{"compound": "RhTi5", "space_group": "P4/mmm", "method": "r²SCAN", "energy above hull [meV/atom]": 50, "cohesive energy [eV/atom]": 5.09, "states at Fermi level [per eV per atom]": 0.78, "unenhanced Sommerfeld coefficient [mJ/(mol K²)]": 10.98, "density [g/cm³]": 5.77}
{"compound": "ZnCo4Ge6", "space_group": "I-42m", "method": "r²SCAN", "energy above hull [meV/atom]": 52, "cohesive energy [eV/atom]": 4.00, "states at Fermi level [per eV per atom]": 0.23, "unenhanced Sommerfeld coefficient [mJ/(mol K²)]": 5.9, "density [g/cm³]": 7.73}